* amorphous Al77Hf17Sr6 oxide: r²SCAN+rVV10 (remark: a learned potential made the glass; this method failed its lab check; its conductivities tend to be low) Allen–Feldman thermal conductivity κ_AF at room temperature 1.08 W/(m K), thermal diffusivity a (T = 300 K) 0.441 mm²/s
* C1 Ge3 La5 in P63/mcm: DFT (r2SCAN) wavelength of the reflectance dip 670 nm, minimum reflectance of the dip 42 %
* B15 Na1 in Imma: vdW-DF3-opt2 ΔH_f -0.06 eV/atom
* Ba1 Ca1 O6 Ta2 in P4/mmm, neutral V_Ta, 40-atom simulation cell: r²SCAN+D3(BJ)+SOC electronic DOS in a window of about ±0.4 eV centered on the Fermi energy 0.134 states/eV per atom